In1 Po2 Tl1 [#140] was studied in r2SCAN+rVV10, where its atomic volume equals 34.5 A^3/atom.
Ca1 O8 Pd4 [#166] was studied in PET-OMat-S (machine-learned potential), where its G_VRH equals 33.57 GPa, its Young's modulus (Voigt–Reuss–Hill average) equals 88.28 GPa, its C11 equals 166.7 GPa, its C12 equals 81.43 GPa, its C13 equals 46.37 GPa and its C33 equals 88.35 GPa.
Ga9 Ge1 Mn3 [#194] was studied in r²SCAN, where its formation energy from the elements equals -0.03 eV/atom.
As2SO6 [P21212] was studied in r2SCAN and r2SCAN+rVV10 (remark: signs depend on the cell's orientation), where its r41 (ionic) equals -3.62 pm/V, its r52 (ionic) equals -2.58 pm/V and its r63 (ionic) equals -0.60 pm/V.